Calculated properties

formula; space group; case; theory; remark; result
alpha-quartz silica; P3₂21, trigonal; Kᵢ-C_O pair; HSE06; -; "binding energy (isolated defects minus complex) for (C_O–Kᵢ) (q = +1) from C_O (q = 0) + Kᵢ (q = +1) 0.22 eV; binding energy (isolated defects minus complex) for (C_O–Kᵢ) (q = 0) from C_O (q = -1) + Kᵢ (q = +1) 1.93 eV; binding energy (isolated defects minus complex) for (C_O–Kᵢ) (q = -1) from C_O (q = -2) + Kᵢ (q = +1) 3.41 eV"
monoclinic hafnium oxide; -; Hᵢ-S_O pair; HSE06; a level of S_O–H_i may be missing; "binding energy (isolated defects minus complex) for (S_O–Hᵢ) (q = +3) from S_O (q = +2) + Hᵢ (q = +1) -0.02 eV; binding energy (isolated defects minus complex) for (S_O–Hᵢ) (q = +1) from S_O (q = 0) + Hᵢ (q = +1) 0.37 eV; binding energy (isolated defects minus complex) for (S_O–Hᵢ) (q = -1) from S_O (q = 0) + Hᵢ (q = -1) 0.37 eV"